crystal & space group & system & functional & adsorption energy of H in the RPA [eV] \\
\hline
FeB-type HfSi & Pnma, no. 62 & (210) surface plane, sites: 1 & RPA, on RPBE's structures & -0.10 \\